{"formula": "L12 Ni3Mn", "sg": "Pm-3m", "xc": "LDA", "unit-cell volume [Å³]": 41.28, "number of atoms in the cell": 4}
{"formula": "Pd₈AgGa₂", "sg": "C2/m, no. 12", "xc": "PET-OMAD-S (machine-learned potential)", "conventional cell volume [Å³]": 321.6, "number of formula units Z": 2, "volume per atom [Å³]": 14.62}
{"formula": "LiRhIn2", "sg": "Fm-3m", "xc": "rSCAN", "volume of the conventional unit cell [Å³]": 271.3, "number of formula units Z": 4}
{"formula": "Cd2Zn4S2Te3Se", "sg": "Cm", "xc": "PBEsol", "unit cell volume [Å³]": 617.8, "number of atoms in the cell": 24}
{"formula": "BaSiN₂", "sg": "Cmce, no. 64", "xc": "PBE", "unit cell volume (Z = 8) [Å³]": 501.8}
{"formula": "Ni₂InGe", "sg": "P2₁/m, no. 11", "xc": "r2SCAN", "conventional cell volume [Å³]": 121.3, "number of formula units Z": 2}
{"formula": "TiPt₈", "sg": "I4/mmm, no. 139", "xc": "PET-OMat-S (machine-learned potential)", "unit cell volume [Å³]": 278.1, "number of formula units Z": 2, "volume per atom [Å³]": 15.45}
{"formula": "CuAl₄", "sg": "R3̄m, no. 166", "xc": "SevenNet-l3i5 (machine-learned potential)", "unit-cell volume (hexagonal axes) [Å³]": 228.2, "number of atoms in the cell": 15, "volume per atom [Å³]": 15.21}
{"formula": "CaLu₂S₃", "sg": "P3̄m1, no. 164", "xc": "PBEsol+U+D3(BJ)-ATM", "cell volume (6 atoms) [Å³]": 114.5}
{"formula": "(C₄H₈O₂)(Cl₂)", "sg": "C2/m, no. 12", "xc": "revPBE+D3", "unit cell volume [Å³]": 335.4, "number of atoms in the cell": 32, "volume per atom [Å³]": 10.48}
{"formula": "GdPSeS₃", "sg": "P1̄, no. 2", "xc": "r2SCAN+rVV10", "cell volume V [Å³]": 298.8, "number of atoms in the cell": 12, "volume per atom [Å³]": 24.90}
{"formula": "LiGeP", "sg": "P3m1, no. 156", "xc": "MS2", "cell volume V [Å³]": 56.64, "number of formula units Z": 1}
{"formula": "SnMoSSe₃", "sg": "P3m1, no. 156", "xc": "LDA", "unit cell volume [Å³]": 125.1, "number of formula units Z": 1}
{"formula": "CrGaF₆", "sg": "R3̄, no. 148", "xc": "r2SCAN", "volume of the unit cell (hexagonal axes) [Å³]": 277.8, "number of formula units Z": 3}
{"formula": "SbAsTe₃", "sg": "P2₁/m, no. 11", "xc": "PET-OMat-S (machine-learned potential)", "unit cell volume [Å³]": 332.3, "number of atoms in the cell": 10, "volume per atom [Å³]": 33.23}
{"formula": "Sr₂Ca₃Mg₃", "sg": "Immm, no. 71", "xc": "r2SCAN", "cell volume [Å³]": 593.0, "number of formula units Z": 2, "volume per atom [Å³]": 37.06}
{"formula": "HgCd3SeTe3", "sg": "Cm", "xc": "PET-OMAD-S+D3(BJ) (machine-learned potential)", "volume of the unit cell [Å³]": 505.3, "number of atoms in the cell": 16}
{"formula": "BaSrErTaO₆", "sg": "Cm, no. 8", "xc": "r2SCAN+rVV10", "unit cell volume (20 atoms) [Å³]": 286.2, "volume per atom [Å³]": 14.31}
{"formula": "Cs₂Sr₉Te₉", "sg": "I4/mmm, no. 139", "xc": "r2SCAN+rVV10", "volume of the unit cell [Å³]": 1727, "number of formula units Z": 2, "volume per atom [Å³]": 43.18}
{"formula": "WSe₃", "sg": "P6/mmm, no. 191", "xc": "PET-OMAD-S (machine-learned potential)", "volume of the conventional unit cell (12 atoms) [Å³]": 377.4, "volume per atom [Å³]": 31.45}
{"formula": "LiInNCl", "sg": "R3m, no. 160", "xc": "PET-OMat-S+D3(BJ) (machine-learned potential)", "conventional cell volume (hexagonal axes, Z = 3) [Å³]": 185.3}
{"formula": "ZnS", "sg": "P63mc", "xc": "r2SCAN", "volume of the unit cell [Å³]": 625.7, "number of formula units Z": 16}
{"formula": "Na₂Li₂ZrS₂O₂", "sg": "C2/m, no. 12", "xc": "r2SCAN", "conventional cell volume (Z = 2) [Å³]": 269.0}
{"formula": "thortveitite-type Lu₂Si₂O₇", "xc": "PBE", "unit cell volume (22 atoms) [Å³]": 278.9, "volume per atom [Å³]": 12.68}